* F6In2MnZn (space group Fm-3m): GGA-PBEsol (remark: doubtful) hole mass (harmonic mean over directions) 1.983 m_e
* AlP2S7Tl (space group C2): r2SCAN shifted to the HSE06 gap onset of direct absorption at 1 per μm 3.49 eV, calculated onset above band gap 0.30 eV, onset of direct absorption at 10 per μm 3.93 eV, direct absorption at 589 nm 0.00 per μm, efficiency of an ideal solar cell 0.5 μm thick by direct absorption 1.2 %
* Y4Ga6Al7 (space group Im-3m): r²SCAN phonon energy below which half of the resistivity at 77 K lies 13 meV
* FeRu7 (space group Fm-3m): r²SCAN density of states within about 0.2 eV of the Fermi level 0.945 states/eV per atom, spin polarisation near the Fermi level -2.19 %, largest spin moment on one atom 2.753 μB
* YSi(010) covered by Zr(0001): r2SCAN+rVV10 work of separation 2.17 J/m², shortest distance across 2.95 Å, contact potential 1.86 eV
* MgIn6Ga2 (space group Immm): r²SCAN interband ε2 (0.5 eV) 192, interband ε2 (0.75 eV) 103, interband ε2 (1 eV) 65, interband ε2 (1.25 eV) 55, interband ε2 (1.5 eV) 36, interband ε2 (2 eV) 17
* HO8P2RbZn2 (space group P-1), chlorine dopant on an oxygen site (ClO), Wyckoff position 2i (0.46, 0.73, 0.98): HSE transition level above valence band (+1/-1) 3.80 eV, transition level below conduction band (+1/-1) 2.16 eV
* Al7Pt4Sc3 (space group C2/m): r²SCAN elastic constant (C44) 73.2 GPa, elastic constant (C55) 31.0 GPa, elastic constant (C66) 45.5 GPa, elastic constant (C15) -13.0 GPa, elastic constant (C25) -0.4 GPa, elastic constant (C35) -0.7 GPa
* As2Cs2Li3Na (space group Pm), strontium dopant on a sodium site (SrNa), sublattice concentration 1/4: r2SCAN+D3(BJ) (remark: doubtful: the moment doesn't fit the electron count, so bands are partly filled on this k-mesh) net spin moment of the cell 0.750 μB, largest spin moment on one atom 0.061 μB
* Ba2SrUO6 (space group P21/c), at 300 K: r²SCAN cubic forces at classical thermal displacements percent of harmonic 15, four phonon percent of heat carrying phonons scattering 17, tunnelling percent of conductivity 19
* B2GaIr5Sc2 (space group P4/mbm): r²SCAN mean interband ε2 from 800 to 2500 nm 19
* YTiMnSi2 (space group I-4m2): r²SCAN magnetic moment 0.34 μB per atom
* Ca2Pd5Zn2In (space group P4/mbm): r²SCAN wavelength (dip in reflectance) 530 nm, reflectance (dip in reflectance) 49 %
* FrNbTe3 (space group P63mc): r2SCAN+rVV10 plasma frequency 0.99 eV, rms Fermi velocity 2.53 ×10⁵ m/s, resistivity times mean free path 139 ×10⁻¹⁶ Ω m², lowest plasma frequency 0.96 eV, highest plasma frequency 1.05 eV, resistivity times mean free path along best axis 123 ×10⁻¹⁶ Ω m²
* Ga8MnY2 (space group P4/mmm): r²SCAN volume 18.5 Å³ per atom
* CdMgO2 (space group Cm): r²SCAN mean on site force constant (Mg) 204 N/m, mean on site force constant (Cd) 154 N/m, mean on site force constant (O) 182 N/m
* Ba8O24Ti7Zr (space group I4mm), electron transport: HSE06 + spin-orbit coupling Seebeck coefficient at 900 K (doping 1e+18 per cm³) -625 μV/K, Seebeck coefficient at 900 K (doping 1e+19 per cm³) -427 μV/K, Seebeck coefficient at 900 K (doping 1e+20 per cm³) -231 μV/K, Seebeck coefficient at 900 K (doping 1e+21 per cm³) -81 μV/K
* DyMoNa2O8P (space group Ibca): r²SCAN (remark: 4f levels left out) calculated band gap 4.64 eV
* HfNi5 (space group Cmmm), lattice parameters set to HfPd5 values: GGA-PBEsol lowest optical phonon at the zone centre (negative if imaginary) 57.97 cm⁻¹
* CuGaMn (space group P63/mmc): PET-OMat-S (machine-learned potential) lowest optical phonon at the zone centre (negative if imaginary) 60.34 cm⁻¹
* Cl2NbSe2 (space group P-1): r2SCAN and r2SCAN+rVV10 static dielectric constant 7.0
* TlSe-type InGaTe2 (space group I4/mcm), Ni substituting for In, 1 in 8: HSE (remark: doubtful: it includes the strain energy of another functional's geometry) substitution energy 1.56 eV
* Ag2Cl8PbPu (space group P-1): r2SCAN+U magnetic moment 0.00 μB per atom
* Cr5O12 (space group Pbcn), temperature: 300: r2SCAN+U share of the heat-carrying phonons' scattering that is by four-phonon collisions at 300 K by the Boltzmann equation in r2SCAN+U 6.0 %, free path beyond which half of the heat is carried at 300 K by the Boltzmann equation in r2SCAN+U 80.7 nm
* F-43m AlAs(110) on Cm ScAl3N4(010) [wurtzite (11-20)]: r2SCAN+rVV10 with HSE06 band edges valence offset (film less substrate) 1.69 eV, conduction offset (film less substrate) -1.37 eV
* C14H14Br2O2Se (space group P-1): r2SCAN+rVV10 field gradient Vzz (Se) -33.7 ×10²¹ V/m², field gradient's asymmetry (Se) 0.77
* CsF6Sn2Tl (space group Amm2): r2SCAN+rVV10 shifted to the HSE06 gap refractive index at 589 nm (along a) 1.90, refractive index at 589 nm (along b) 1.90, refractive index at 589 nm (along c) 1.82
* As2Au2Ba (space group C2/m): r²SCAN interband ε2 (0.5 eV) 22, interband ε2 (0.75 eV) 23, interband ε2 (1 eV) 24, interband ε2 (1.25 eV) 26, interband ε2 (1.5 eV) 22, interband ε2 (2 eV) 16
* Y3MgCu3 (space group Cmcm): r²SCAN volume 21.5 Å³ per atom
* Bi2CaO6Tc (space group P21/c): r²SCAN energy above hull 49 meV/atom, cohesive energy 4.80 eV/atom, density 7.92 g/cm³, formation energy with spin-orbit coupling -1.720 eV/atom
* Zn4SSe2Te (space group Pmm2): HISS lowest optical phonon at the zone centre (negative if imaginary) 56.84 cm⁻¹
* junction between In0.4375Al0.1875Ga0.375P and In0.1875Al0.8125P grown on Al0.25Ga0.75P(001): HSE06 + spin-orbit coupling electron barrier from the first layer into the second -0.301 eV, hole barrier from the first layer into the second 0.432 eV, calculated first layer's gap 1.95 eV, calculated second layer's gap 2.08 eV